Computed values

LiY$_2$AgTe$_4$ (P2/m, #10) by r2SCAN+rVV10 => zz component of the Li electric-field-gradient tensor in its principal axis system 0.008 ×10²¹ V/m², asymmetry parameter of the electric field gradient at Li 0.22, Li quadrupolar coupling magnitude 0.0082 MHz, position of the highest-frequency peak in the lithium NQR spectrum 0.0041 MHz, zz component of the Ag electric-field-gradient tensor in its principal axis system 0.42 ×10²¹ V/m², asymmetry parameter of the electric field gradient at Ag 0.09
Sc6FeSb2 (P-62m) by r2SCAN => real part of the dielectric function at 633 nm 2.4, imaginary relative permittivity (2nk) at 633 nm 14